Computed values

According to DFT-r2SCAN, Ga2MoTi3 [P4/mmm, no. 123] has a second-order elastic constant C11 of 187 GPa, a second-order elastic constant C12 of 131 GPa, a second-order elastic constant C13 of 103 GPa, a second-order elastic constant C33 of 204 GPa, a second-order elastic constant C44 of 67.1 GPa and a second-order elastic constant C66 of 53.6 GPa. At the DFT-r2SCAN level, GeNaNd3S7 [P63, no. 173] shows a second-order elastic constant C11 of 112 GPa, a second-order elastic constant C12 of 37.4 GPa, a second-order elastic constant C13 of 52.2 GPa, a second-order elastic constant C33 of 97.8 GPa and a second-order elastic constant C44 of 42.2 GPa. At the r2SCAN+rVV10 level, As2La4SSe [Imma, no. 74] shows a second-order elastic constant C44 of 28.4 GPa, a second-order elastic constant C55 of 28.3 GPa and a second-order elastic constant C66 of 78.8 GPa. At the DFT-r2SCAN level, TaNiPt4 [Cmmm] shows a second-order elastic constant C44 of 79.9 GPa, a second-order elastic constant C55 of 154 GPa and a second-order elastic constant C66 of 96.5 GPa. At the DFT-r2SCAN level, HfIn4Ti5 [P4/mmm, no. 123] shows a second-order elastic constant C11 of 204 GPa, a second-order elastic constant C12 of 38.3 GPa, a second-order elastic constant C13 of 65.9 GPa, a second-order elastic constant C33 of 159 GPa, a second-order elastic constant C44 of 81.2 GPa and a second-order elastic constant C66 of 36.2 GPa. According to DFT-r2SCAN, Ag2S2Sr [P-3m1, no. 164] has a second-order elastic constant C11 of 99.1 GPa, a second-order elastic constant C12 of 42.7 GPa, a second-order elastic constant C13 of 41.6 GPa, a second-order elastic constant C33 of 95.6 GPa, a second-order elastic constant C44 of 22.8 GPa and a second-order elastic constant C14 of 5.0 GPa. According to DFT-r2SCAN, K2O4Rb2Ru [C2/m, no. 12] has a second-order elastic constant C11 of 53.8 GPa, a second-order elastic constant C12 of 21.9 GPa, a second-order elastic constant C13 of 25.3 GPa, a second-order elastic constant C22 of 87.8 GPa, a second-order elastic constant C23 of 14.9 GPa and a second-order elastic constant C33 of 72.8 GPa. According to DFT-r2SCAN, Al3GaZn2 [P63/mmc, no. 194] has a second-order elastic constant C11 of 126 GPa, a second-order elastic constant C12 of 57.1 GPa, a second-order elastic constant C13 of 71.8 GPa, a second-order elastic constant C33 of 111 GPa and a second-order elastic constant C44 of 43.0 GPa. At the DFT-r2SCAN level, CrMg2Rh3 [Cmmm, no. 65] shows a second-order elastic constant C11 of 269 GPa, a second-order elastic constant C12 of 74.7 GPa, a second-order elastic constant C13 of 105 GPa, a second-order elastic constant C22 of 268 GPa, a second-order elastic constant C23 of 106 GPa and a second-order elastic constant C33 of 219 GPa. According to DFT-r2SCAN, Au3Cu2Ge [P4/mmm, no. 123] (remark: elastically unstable) has a second-order elastic constant C11 of 152 GPa, a second-order elastic constant C12 of 120 GPa, a second-order elastic constant C13 of 123 GPa, a second-order elastic constant C33 of 127 GPa, a second-order elastic constant C44 of -11.0 GPa and a second-order elastic constant C66 of 32.2 GPa. According to r2SCAN+U, Fe2La3O10 [C2/m, no. 12] has a second-order elastic constant C11 of 178 GPa, a second-order elastic constant C12 of 92.7 GPa, a second-order elastic constant C13 of 103 GPa, a second-order elastic constant C22 of 232 GPa, a second-order elastic constant C23 of 99.7 GPa and a second-order elastic constant C33 of 140 GPa. According to DFT-r2SCAN, delta-alumina trihydrate has a second-order elastic constant C11 of 200 GPa, a second-order elastic constant C12 of 51.3 GPa, a second-order elastic constant C13 of 23.2 GPa, a second-order elastic constant C22 of 234 GPa, a second-order elastic constant C23 of 24.8 GPa and a second-order elastic constant C33 of 269 GPa. According to r2SCAN+rVV10, PbS (lead sulphide) [P21/m, no. 11] has a second-order elastic constant C11 of 64.8 GPa, a second-order elastic constant C12 of 6.9 GPa, a second-order elastic constant C13 of 5.8 GPa, a second-order elastic constant C22 of 59.1 GPa, a second-order elastic constant C23 of 24.6 GPa and a second-order elastic constant C33 of 44.6 GPa. At the DFT-r2SCAN level, AlPtSrZn2 [Imm2, no. 44] shows a second-order elastic constant C11 of 102 GPa, a second-order elastic constant C12 of 41.5 GPa, a second-order elastic constant C13 of 69.5 GPa, a second-order elastic constant C22 of 106 GPa, a second-order elastic constant C23 of 59.0 GPa and a second-order elastic constant C33 of 110 GPa. According to r2SCAN+rVV10, Ba3OSb4 [P21/c, no. 14] has a second-order elastic constant C11 of 43.1 GPa, a second-order elastic constant C12 of 19.7 GPa, a second-order elastic constant C13 of 19.8 GPa, a second-order elastic constant C22 of 40.8 GPa, a second-order elastic constant C23 of 27.0 GPa and a second-order elastic constant C33 of 55.4 GPa. According to DFT-r2SCAN, Al4O11Y4 [Pm, no. 6] has a second-order elastic constant C11 of 373 GPa, a second-order elastic constant C12 of 130 GPa, a second-order elastic constant C13 of 122 GPa, a second-order elastic constant C22 of 297 GPa, a second-order elastic constant C23 of 119 GPa and a second-order elastic constant C33 of 301 GPa. At the DFT-r2SCAN level, CMn2SiZr [Cmcm, no. 63] shows a second-order elastic constant C44 of 72.6 GPa, a second-order elastic constant C55 of 126 GPa and a second-order elastic constant C66 of 78.5 GPa. At the DFT-r2SCAN level, BaMg4Zn2 [Cmmm, no. 65] shows a second-order elastic constant C44 of 32.4 GPa, a second-order elastic constant C55 of 22.2 GPa and a second-order elastic constant C66 of 33.1 GPa. At the DFT-r2SCAN level, BaSr4Al5Sn [P-6m2] shows a second-order elastic constant C11 of 66.0 GPa, a second-order elastic constant C12 of 21.8 GPa, a second-order elastic constant C13 of 23.5 GPa, a second-order elastic constant C33 of 61.7 GPa and a second-order elastic constant C44 of 20.0 GPa. At the r2SCAN+rVV10 level, Ga2AlSb3 [I-4m2] shows a second-order elastic constant C11 of 107 GPa, a second-order elastic constant C12 of 21.1 GPa, a second-order elastic constant C13 of 40.6 GPa, a second-order elastic constant C33 of 88.2 GPa, a second-order elastic constant C44 of 42.8 GPa and a second-order elastic constant C66 of 23.7 GPa. According to DFT-r2SCAN, MgTi2C [R-3m] (remark: elastically unstable) has a second-order elastic constant C11 of 254 GPa, a second-order elastic constant C12 of 62.3 GPa, a second-order elastic constant C13 of 25.9 GPa, a second-order elastic constant C33 of 187 GPa, a second-order elastic constant C44 of 11.1 GPa and a second-order elastic constant C14 of 45.2 GPa. At the DFT-r2SCAN level, Cu5Pd6V [Cmmm, no. 65] shows a second-order elastic constant C11 of 238 GPa, a second-order elastic constant C12 of 108 GPa, a second-order elastic constant C13 of 169 GPa, a second-order elastic constant C22 of 235 GPa, a second-order elastic constant C23 of 166 GPa and a second-order elastic constant C33 of 184 GPa. According to DFT-r2SCAN, Ca2Ga3Pd [Cm, no. 8] has a second-order elastic constant C44 of 40.3 GPa, a second-order elastic constant C55 of 35.0 GPa, a second-order elastic constant C66 of 40.6 GPa, a second-order elastic constant C15 of -3.9 GPa, a second-order elastic constant C25 of 14.3 GPa and a second-order elastic constant C35 of -3.6 GPa. At the r2SCAN+rVV10 level, wurtzite mercury(II) selenide shows a second-order elastic constant C11 of 69.9 GPa, a second-order elastic constant C12 of 48.1 GPa, a second-order elastic constant C13 of 39.6 GPa, a second-order elastic constant C33 of 82.5 GPa and a second-order elastic constant C44 of 10.3 GPa.